{"formula": "rhombohedral Ca6Al7", "sg": "R-3m, no. 166", "xc": "DFT-r2SCAN", "states at the Fermi level per eV per atom of its element (Ca 3d)": 0.53, "states at the Fermi level per eV per atom of its element (Al 3p)": 0.38}
{"formula": "PdCu2Au6", "sg": "C2/m", "xc": "DFT-r2SCAN", "states at the Fermi level per eV per atom of its element (Pd 4d)": 0.34, "states at the Fermi level per eV per atom of its element (Cu 3d)": 0.11, "states at the Fermi level per eV per atom of its element (Au 5d)": 0.091}
{"formula": "cubic Bi4Mn6O19", "sg": "I23, no. 197", "xc": "r2SCAN+U", "states at the Fermi level per eV per atom of its element (Bi 6s)": 0.28, "states at the Fermi level per eV per atom of its element (Bi 6p)": 0.029, "states at the Fermi level per eV per atom of its element (Mn 3d)": 0.21, "states at the Fermi level per eV per atom of its element (O 2p)": 0.40}
{"formula": "HoAl2", "sg": "Fd-3m", "xc": "DFT-r2SCAN", "states at the Fermi level per eV per atom of its element (Ho 5d)": 1.08, "states at the Fermi level per eV per atom of its element (Al 3p)": 0.36}
{"formula": "tetragonal Ba5In3", "sg": "P4/ncc, no. 130", "xc": "DFT-r2SCAN", "states at the Fermi level per eV per atom of its element (Ba 5d)": 0.65, "states at the Fermi level per eV per atom of its element (In 5s)": 0.012, "states at the Fermi level per eV per atom of its element (In 5p)": 1.00}
{"formula": "cubic TiAuZn2", "sg": "F-43m, no. 216", "xc": "DFT-r2SCAN", "states at the Fermi level per eV per atom of its element (Ti 3d)": 1.26, "states at the Fermi level per eV per atom of its element (Au 5d)": 0.13, "states at the Fermi level per eV per atom of its element (Zn 3d)": 0.008}
{"formula": "CaPdAuGe2", "sg": "I-4m2", "xc": "DFT-r2SCAN", "states at the Fermi level per eV per atom of its element (Ca 3d)": 0.36, "states at the Fermi level per eV per atom of its element (Pd 4d)": 0.34, "states at the Fermi level per eV per atom of its element (Au 5d)": 0.15, "states at the Fermi level per eV per atom of its element (Ge 4s)": 0.053, "states at the Fermi level per eV per atom of its element (Ge 4p)": 0.45}
{"formula": "cubic LaPt4Sn12", "sg": "Im-3, no. 204", "xc": "DFT-r2SCAN", "states at the Fermi level per eV per atom of its element (La 5d)": 0.53, "states at the Fermi level per eV per atom of its element (La 4f)": 0.26, "states at the Fermi level per eV per atom of its element (Pt 5d)": 0.13, "states at the Fermi level per eV per atom of its element (Sn 5s)": 0.050, "states at the Fermi level per eV per atom of its element (Sn 5p)": 0.52}
{"formula": "BaYNi10", "sg": "Pmmm", "xc": "DFT-r2SCAN", "states at the Fermi level per eV per atom of its element (Ba 5d)": 0.21, "states at the Fermi level per eV per atom of its element (Y 4d)": 0.25, "states at the Fermi level per eV per atom of its element (Ni 3d)": 0.75}
{"formula": "monoclinic Ba2In3Bi2", "sg": "C2/m, no. 12", "xc": "r2SCAN+rVV10", "states at the Fermi level per eV per atom of its element (Ba 5d)": 0.28, "states at the Fermi level per eV per atom of its element (In 5s)": 0.087, "states at the Fermi level per eV per atom of its element (In 5p)": 0.24, "states at the Fermi level per eV per atom of its element (Bi 6s)": 0.046, "states at the Fermi level per eV per atom of its element (Bi 6p)": 0.39}
{"formula": "hexagonal Mg3Rh3CuGa2", "sg": "P-62m, no. 189", "xc": "DFT-r2SCAN", "states at the Fermi level per eV per atom of its element (Rh 4d)": 0.42, "states at the Fermi level per eV per atom of its element (Cu 3d)": 0.035, "states at the Fermi level per eV per atom of its element (Ga 4s)": 0.038, "states at the Fermi level per eV per atom of its element (Ga 4p)": 0.27}
{"formula": "orthorhombic MnCoAl12", "sg": "Amm2, no. 38", "xc": "DFT-r2SCAN", "states at the Fermi level per eV per atom of its element (Mn 3d)": 0.55, "states at the Fermi level per eV per atom of its element (Co 3d)": 0.39, "states at the Fermi level per eV per atom of its element (Al 3p)": 0.15}
{"formula": "orthorhombic Ba6Sb3O", "sg": "Cmc21, no. 36", "xc": "r2SCAN+rVV10", "states at the Fermi level per eV per atom of its element (Ba 5d)": 0.29, "states at the Fermi level per eV per atom of its element (Sb 5s)": 0.019, "states at the Fermi level per eV per atom of its element (Sb 5p)": 0.073, "states at the Fermi level per eV per atom of its element (O 2p)": 0.020}
{"formula": "orthorhombic Mg3Cu", "sg": "Pnma, no. 62", "xc": "DFT-r2SCAN", "states at the Fermi level per eV per atom of its element (Cu 3d)": 0.036}
{"formula": "orthorhombic Ti2VSn", "sg": "Ama2, no. 40", "xc": "DFT-r2SCAN", "states at the Fermi level per eV per atom of its element (Ti 3d)": 0.95, "states at the Fermi level per eV per atom of its element (V 3d)": 0.70, "states at the Fermi level per eV per atom of its element (Sn 5s)": 0.010, "states at the Fermi level per eV per atom of its element (Sn 5p)": 0.12}
{"formula": "tetragonal La2Pt4AuGe3", "sg": "P-4m2, no. 115", "xc": "DFT-r2SCAN", "states at the Fermi level per eV per atom of its element (La 5d)": 0.56, "states at the Fermi level per eV per atom of its element (La 4f)": 0.072, "states at the Fermi level per eV per atom of its element (Pt 5d)": 0.32, "states at the Fermi level per eV per atom of its element (Au 5d)": 0.12, "states at the Fermi level per eV per atom of its element (Ge 4s)": 0.035, "states at the Fermi level per eV per atom of its element (Ge 4p)": 0.44}
{"formula": "hexagonal La7Ni5In6Ge3", "sg": "P-6, no. 174", "xc": "DFT-r2SCAN", "states at the Fermi level per eV per atom of its element (La 5d)": 0.69, "states at the Fermi level per eV per atom of its element (La 4f)": 0.068, "states at the Fermi level per eV per atom of its element (Ni 3d)": 0.29, "states at the Fermi level per eV per atom of its element (In 5s)": 0.019, "states at the Fermi level per eV per atom of its element (In 5p)": 0.38, "states at the Fermi level per eV per atom of its element (Ge 4s)": 0.009}
{"formula": "rhombohedral Cu2MnCr3Se8", "sg": "R-3m, no. 166", "xc": "DFT-r2SCAN", "states at the Fermi level per eV per atom of its element (Cu 3d)": 0.31, "states at the Fermi level per eV per atom of its element (Mn 3d)": 0.11, "states at the Fermi level per eV per atom of its element (Cr 3d)": 0.18, "states at the Fermi level per eV per atom of its element (Se 4p)": 0.34}
{"formula": "tetragonal SrN2 (strontium diazenide)", "sg": "I4/mmm, no. 139", "xc": "DFT-r2SCAN", "states at the Fermi level per eV per atom of its element (Sr 4d)": 0.015, "states at the Fermi level per eV per atom of its element (N 2p)": 0.048}
{"formula": "ScZr3P4", "sg": "P2/c", "xc": "DFT-r2SCAN", "states at the Fermi level per eV per atom of its element (Sc 3d)": 0.39, "states at the Fermi level per eV per atom of its element (Zr 4d)": 0.69, "states at the Fermi level per eV per atom of its element (P 3p)": 0.12}
{"formula": "AuGeSb2", "sg": "I-42d", "xc": "r2SCAN+rVV10", "states at the Fermi level per eV per atom of its element (Au 5d)": 0.20, "states at the Fermi level per eV per atom of its element (Ge 4s)": 0.028, "states at the Fermi level per eV per atom of its element (Ge 4p)": 0.17, "states at the Fermi level per eV per atom of its element (Sb 5s)": 0.032, "states at the Fermi level per eV per atom of its element (Sb 5p)": 0.56}
{"formula": "monoclinic La6Ge2AsS3", "sg": "C2/m, no. 12", "xc": "r2SCAN+rVV10", "states at the Fermi level per eV per atom of its element (La 5d)": 0.30, "states at the Fermi level per eV per atom of its element (La 4f)": 0.044, "states at the Fermi level per eV per atom of its element (Ge 4s)": 0.00, "states at the Fermi level per eV per atom of its element (Ge 4p)": 0.14, "states at the Fermi level per eV per atom of its element (As 4s)": 0.00, "states at the Fermi level per eV per atom of its element (As 4p)": 0.052}
{"formula": "ScFe4B2", "sg": "Cmmm", "xc": "DFT-r2SCAN", "states at the Fermi level per eV per atom of its element (Sc 3d)": 0.43, "states at the Fermi level per eV per atom of its element (Fe 3d)": 0.58, "states at the Fermi level per eV per atom of its element (B 2p)": 0.22}
{"formula": "FeCo2", "sg": "I4/mmm", "xc": "DFT-r2SCAN", "states at the Fermi level per eV per atom of its element (Fe 3d)": 0.25, "states at the Fermi level per eV per atom of its element (Co 3d)": 0.67}